Calculated properties

[r²SCAN] SrCo2Al9 [I41/amd]: ħω_p (r²SCAN) = 2.30 eV, r2SCAN resistivity of a square wire of width 8 nm at 300 K = 50.0 uOhm cm, r2SCAN electron-phonon resistivity at 77 K in the Ziman approximation = 8.10 uOhm cm, Drude relaxation time at 300 K (r2SCAN) = 12.5 fs, r2SCAN relative temperature coefficient of the electron-phonon resistivity, d(ln ρ)/dT, at 300 K = 0.395 % per K, r2SCAN electrical resistivity anisotropy ratio (max/min) = 3.53